Ga(IO3)3 (gallium iodate) (space group P63), at 300 K
functional: r²SCAN
lattice thermal conductivity: 1.8 W/(m K)
isotopically pure lattice thermal conductivity: 1.8 W/(m K)
phonon thermal conductivity κph in grains of size 100 nm: 1.4 W/(m K)
lattice contribution to the thermal diffusivity: 0.84 mm²/s
volumetric heat capacity at constant volume: 2.15 MJ/(m³ K)
mode-heat-capacity-weighted average anharmonic linewidth as a percentage of frequency: 2.3

MgPt5Sb (space group P4/mmm)
functional: r²SCAN
elastic modulus c11: 262 GPa
elastic modulus c12: 155 GPa
elastic modulus c13: 152 GPa
elastic modulus c33: 261 GPa
elastic modulus c44: 83.6 GPa
elastic modulus c66: 105 GPa